[DFT (r2SCAN)] NiCo3Y2P4 (#115): plasma energy = 4.05 eV, RMS Fermi velocity = 5.18 ×10⁵ m/s, figure of merit ρ_0λ = 16.0 ×10⁻¹⁶ Ω m², minimum plasma frequency = 1.96 eV, ħω_p (max) = 4.76 eV, ρ × λ (best axis) = 11.7 ×10⁻¹⁶ Ω m²
[hybrid DFT (HSE06)] NaMgAlH6 (P42nm): calculated band gap = 3.88 eV
[DFT (r2SCAN)] LaMgRh2Si2 (P-3m1): unscreened Drude plasma energy = 4.64 eV, minimum unscreened plasma energy over polarizations = 3.76 eV, lowest plasmon excitation energy = 15.64 eV, solar-weighted absorptance of an optically thick sample = 48 %, luminous transmittance T_lum for a 10 nm thin film = 31 %, width of the hyperbolic region = 0.00 eV
[DFT (r2SCAN)] Ag9Sr2Ba (#166): ε″ (interband, 0.5 eV) = 103, ε″ (interband, 0.75 eV) = 70, ε″ (interband, 1 eV) = 37, ε″ (interband, 1.25 eV) = 24, ε″ (interband, 1.5 eV) = 14, ε″ (interband, 2 eV) = 7.1
[r2SCAN with HSE06 band edges] ZnAs2 (#96), substitutional Si impurity at the As site (Si(As)), site 8b, x/a = 0.17, y/b = 0.69, z/c = 0.45: ZPL energy for electron capture by the 0 charge state = 1.30 eV, d_FC (electron capture, initial charge state 0) = 0.10 eV, avg. phonon energy (e⁻ capture at q = 0) = 31 meV, lower bound to the Huang-Rhys S factor for electron capture at a centre in charge state 0 = 3.4, classical electron capture barrier ΔE_b (initial charge 0) = 3.43 eV, photoluminescence peak energy for radiative recombination of a conduction-band electron with the defect in charge state 0 = 1.19 eV
[DFT-PBEsol] rutile IrO2, under uniaxial strain of +2% in the [100] direction, other dimensions fixed: λ = 0.158, electron mean free path at 300 K = 15.38 nm
[DFT (r2SCAN)] PtNiCa2O6 (#12): average spin moment per Ni atom including induced moments = 1.22 μB, average spin moment per Pt atom including induced moments = 1.21 μB
[DFT (r2SCAN)] Ba5Ca (P4/mmm): total magnetic moment per atom = 0.05 μB/atom
[a thermal average over PBEsol's bands (fitted to HSE06's, with spin-orbit coupling)] VO5P (#85), carriers: holes: hole conductivity effective mass (HSE06 bands) = 7.639 m₀
[DFT (r2SCAN)] TlIn3S5 (C2/m), at 300 K: median speed of heat-carrying phonons along the lowest-κ direction = 0.91 km s⁻¹, median lifetime of heat-carrying phonons along the direction of lowest thermal conductivity = 11 ps
[r2SCAN+rVV10] melt-quenched amorphous Ge35Sb32Te33 (remark: a learned potential made the glass): harmonic heat capacity at 100 K = 0.182 J/g·K, harmonic heat capacity at 150 K = 0.207 J/g·K, harmonic heat capacity at 200 K = 0.218 J/g·K, harmonic heat capacity at 250 K = 0.223 J/g·K, harmonic heat capacity at 300 K = 0.227 J/g·K, harmonic heat capacity at 400 K = 0.230 J/g·K
[DFT-PBEsol] CrLaC2 (#38), at 4 GPa: distance from C to its farthest first-shell neighbor = 1.439 angstrom, volumetric change = -2.714 %
[r2SCAN+U shifted to the HSE06 gap] VCrAsO6 (#102): calculated onset energy in excess of the band gap E_g = 0.00 eV, photon energy at which the direct absorption coefficient reaches 10 μm⁻¹ = 3.11 eV, α_direct at λ = 589 nm = 0.00 per μm, η_max of an ideal 0.5 μm thick solar cell (direct transitions only) = 11.5 %
[HSE06 with spin-orbit coupling where it matters, averaged at 300 K, over all directions] rock-salt PbSe (Fm-3m): direction-averaged hole mass from HSE06 = 0.07 m₀; vs measured: hole mass 0.34 m_e (300 K)
[r2SCAN+rVV10 shifted to the HSE06 gap] C5H5BBrNO2 (#14): photon energy at which the direct absorption coefficient reaches 1 μm⁻¹ = 4.59 eV, calculated onset energy in excess of the band gap E_g = 0.09 eV, photon energy at which the direct absorption coefficient reaches 10 μm⁻¹ = 4.78 eV, α_direct at λ = 589 nm = 0.00 per μm, η_max of an ideal 0.5 μm thick solar cell (direct transitions only) = 0.0 %
[DFT (r2SCAN)] LaAu4InAl2 (R-3m): ε″ (interband, 3 eV) = 12, ε″ (interband, 5 eV) = 5.2